With DFT-r2SCAN, we obtain for In₇NP₆ [R3m] a unit cell volume (hexagonal axes) of 1018 Å³ and a number of atoms in the cell of 42. Calculations on CaMg₃O₄ [Cmmm] with BEEF-vdW yield a unit cell volume (16 atoms) of 174.0 Å³. With DFT-PBEsol, we obtain for K2Na2TiTe4 [C222] a unit cell volume of 703.5 Å³ and a number of formula units Z of 2. With PET-OMAD-S (machine-learned potential), we obtain for AgGaMg₂Te₄ [I4̄2m] a unit cell volume (16 atoms) of 506.4 Å³. With MACE-MPA-0 (machine-learned potential), we obtain for HfO₈Ti₃ [Pm] (remark: doubtful) a unit cell volume of 218.8 Å³ and a number of atoms in the cell of 12. Calculations on Ge₂Pb [P3̄m1] with DFT-PBEsol yield a unit cell volume of 171.5 Å³ and a number of formula units Z of 2. With DFT-r2SCAN, we obtain for Ni₂P₃V₄ [Amm2] a unit cell volume of 215.1 Å³ and a number of atoms in the cell of 18. Calculations on CaRuSn [P4/nmm] with BEEF-vdW yield a unit cell volume (6 atoms) of 146.6 Å³ and a volume per atom of 24.43 Å³.